DFT results

r²SCAN+U gives Cu2MnO4 in Fdd2 a magnetic moment of 0.00 μB per formula unit.

DFT-r2SCAN gives ReP2O7 in Pa-3 a magnetic moment of 0.00 μB per formula unit.

DFT-r2SCAN predicts that SrAl3Si in I4mm has a magnetic moment of 0.00 μB per formula unit.

DFT-r2SCAN gives Ca3AgSn3 in Imm2 a magnetic moment of 0.00 μB per formula unit.